Calculated properties

crystal, symmetry, functional, cell volume per atom [Å^3/atom]
monoclinic CsKScBiSe4, P2/m, PBEsol, 29.2
tetragonal RuNiIr, I4mm, rev-vdW-DF2, 13.0